r2SCAN predicts that LaPd₆B (R-3m) has a n(B 2p) per atom summed over filled states of 2.3 and an occupied B 2p band center relative to the Fermi level of -4.75 eV.
r2SCAN predicts that BeAlF₅ (C2/c) has a bulk modulus K of 52 GPa.
r2SCAN predicts that LiAg₃Ir₂O₆ (C2/m) (absolute temperature 300 K) has a frequency at which the normalised accumulated lattice thermal conductivity reaches 50% of 56 cm-1 and a frequency at which the normalised accumulated lattice thermal conductivity reaches 90% of 161 cm-1.
r2SCAN gives Ba₄LaO(BO₃)₃(001) surface (Cm) a specific surface energy of 0.7 J/m^2.
r2SCAN predicts that La₂GeSi (Amm2) has a reflection dip wavelength λ_dip of 460 nm and a reflectance at the dip of 42 %.
r2SCAN+SOC predicts that electrons in Na2ZnAlF7 (Imma) has a thermoelectric power at 900 K and a carrier density of 1e+18 cm⁻³ of -561 μV/K, a thermoelectric power at 900 K and a carrier density of 1e+19 cm⁻³ of -364 μV/K and a thermoelectric power at 900 K and a carrier density of 1e+20 cm⁻³ of -177 μV/K.
r2SCAN gives a neutral In vacancy defect in orthorhombic silver indium sulfide (under indium-rich conditions) a defect formation energy without geometry optimisation of 5.37 eV and a variation of the total magnetic moment of 1 μ_B.
HSE06+SOC gives holes in MgSn(SO₄)₂ (C2/m) a maximum power factor divided by relaxation time at 300 K of 12 ×10¹⁰ W/(m K² s), a maximum power factor divided by relaxation time at 600 K of 23 ×10¹⁰ W/(m K² s) and a maximum power factor divided by relaxation time at 900 K of 28 ×10¹⁰ W/(m K² s).
r2SCAN+rVV10 and r2SCAN predicts that Sc₂TeS₂ (Immm) has a Fröhlich α (electrons) of 0.949, an electron polaron binding energy E_p of 38 meV, an electron polaron effective mass of 0.77 m₀, a Fröhlich electron-phonon coupling parameter for holes of 0.681, a binding energy of the hole polaron of 27 meV and an effective mass of the hole polaron of 0.34 m₀.
r2SCAN gives Ca₃Al/SiO₂ (remark: a learned potential made the glass) a WF_eff of 2.891 eV and a Φ_m,vac (separated metal slab) of 2.758 eV.
PBEsol gives Ag2ZnSnS4 (I-4) (at 2 GPa) a minimum optical phonon frequency ω_min at the Γ point (imaginary modes negative) of 25.26 cm-1.
a thermal average over PBEsol's bands (fitted to HSE06's) predicts that Cu2InAlO4 (P-3m1) has a hole conductivity effective mass (HSE06 bands) of 2.715 m₀.
r2SCAN predicts that YSn₂ (Cmcm) has an average linear coefficient of thermal expansion (CTE) at 100 K of 11.8 ppm/K, an average linear coefficient of thermal expansion (CTE) at 200 K of 13.9 ppm/K, an average linear coefficient of thermal expansion (CTE) at 300 K of 14.4 ppm/K, an average linear coefficient of thermal expansion (CTE) at 400 K of 14.6 ppm/K, an average linear coefficient of thermal expansion (CTE) at 500 K of 14.8 ppm/K and an average linear coefficient of thermal expansion (CTE) at 700 K of 14.9 ppm/K.
r2SCAN gives Mg₃Pd₂Al₉ (Immm) a density of states at the Fermi level of 0.28 per eV per atom.
HSE06 gives a neutral Hf-on-Al antisite in HfAuAl (F-43m) (pure-element reservoirs, 48-atom supercell) (remark: doubtful: it includes the strain energy of another functional's geometry) a defect formation energy of 3.1 eV.
r2SCAN gives glassy 36.1La2O3·63.9TiO2 (remark: a learned potential made the glass) a static k value of 23.560.
r2SCAN gives CsK3H4 (I4/mmm) a ΔE_f of -0.3 eV/atom.
r2SCAN gives IrPt4Al5 (P4/mmm) (on the lattice of IrCo4Al5) a mean nearest-neighbor separation of 2.475 Å and an average distance from the Pt site to its 8 nearest neighbors of 2.482 Å.
HSE06 gives Rb₂ReCl₆(111) surface (Fm-3m) (film 17.2 angstroms in thickness) (remark: not the ground state) a calculated energy gap of 3.0 eV.
r2SCAN+U gives Mg3MnO2(BO3)2 (C2/m) a modulus of rigidity of 80.2 GPa, an E-modulus of 205 GPa, a Poisson coefficient of 0.28, a ρ of 3.52 g/cc, a modulus of hydrostatic compression of 154 GPa and an A_U of 1.1.
r2SCAN gives MgCo₂Ga₂ (P4/mbm) a 400–700 nm absorption cross section per volume of a sphere in water in the small-particle limit of 13 μm²/μm³ and a 700–1350 nm absorption cross section per volume of a sphere in water in the small-particle limit of 3.5 μm²/μm³.
HSE06+SOC gives electrons in Cu2HfTe3 (C2/m) a thermoelectric power at 300 K and a carrier density of 1e+18 cm⁻³ of -510 μV/K, a thermoelectric power at 300 K and a carrier density of 1e+19 cm⁻³ of -312 μV/K and a thermoelectric power at 300 K and a carrier density of 1e+20 cm⁻³ of -128 μV/K.
r2SCAN with HSE06 band edges predicts that Bi on AlGaAs2(110) (remark: this method failed a lab check: a barrier's change between two contacts on one III–V crystal; this method failed a lab check: a barrier's change between two nitrides or other such compounds on Si or Ge) has an electron injection barrier of 0.99 eV and a hole injection barrier of 0.75 eV.
r2SCAN with HSE06 band edges predicts that a Si vacancy defect in BaGa₂Si₂O₈ (C2/c) (8f site at (0.08, 0.36, 0.52)) (remark: further charges may be stable) has a (2+/+) CTL above the VBM of 1.41 eV, a (2+/+) CTL below the CBM of 4.59 eV, a (+/0) CTL above the VBM of 2.30 eV, a (+/0) CTL below the CBM of 3.70 eV, a (0/2-) CTL above the VBM of 3.12 eV and a (0/2-) CTL below the CBM of 2.88 eV.
r2SCAN+U+rVV10 predicts that K₃Mn₂SnBr₉ (P-3m1) has a ΔE_f of -1.4 eV/atom.
r2SCAN+rVV10 with HSE06 band edges predicts that a Te-on-S antisite in CdZn₄Te₄S (Imm2) (under the most favorable growth conditions for the defect) (remark: Its formation energy is below zero at every Fermi level, so either the crystal takes up this defect in bulk, or a competing phase that would limit it isn't listed) has a formation energy ΔE_f with the Fermi level at the center of the bandgap of -0.13 eV.
r2SCAN predicts that Sc₆C₂O (C2/m) has an unscreened free-electron (Drude) plasma energy of 2.66 eV, a minimum unscreened plasma energy over polarizations of 1.34 eV, a first (lowest) plasmon energy of 12.47 eV, a plasmonic FOM (−Re ε/Im ε) at 633 nm of 0.05, an α_s (opaque sample) of 55 % and a T_vis of a 10 nm film of 49 %.
r2SCAN gives Mg3Ag2Au (P-3m1) a L* of 91, a CIELAB a* (+ red, − green) of -4, a b* value of -3 and a chroma in the CIE L*a*b* colour space of 5.
r2SCAN shifted to the HSE06 gap gives KNaIrF6 (P312) a refractive index at 589 nm (E ⊥ c) of 1.52 and a RI at 589 nm (along c) of 1.47.
HSE06+SOC predicts that electrons in magnesium niobate (C2/m) has a thermoelectric power at 600 K and a carrier density of 1e+18 cm⁻³ of -815 μV/K, a thermoelectric power at 600 K and a carrier density of 1e+19 cm⁻³ of -616 μV/K, a thermoelectric power at 600 K and a carrier density of 1e+20 cm⁻³ of -418 μV/K and a thermoelectric power at 600 K and a carrier density of 1e+21 cm⁻³ of -223 μV/K.
HSE06+SOC gives Y4SnTe4 (C2/m) a S_undoped(300 K) with DOS scattering of -1 μV/K, a S_undoped(600 K) with DOS scattering of -1 μV/K and a S_undoped(900 K) with DOS scattering of -8 μV/K.
HSE06 predicts that the (110) surface of Ca3Mn2O7 (Cmc21) (ending in O (out of CaO) over Ca (out of CaO) and O, from the bulk band edges) has a surface ionization energy of 6.8 eV.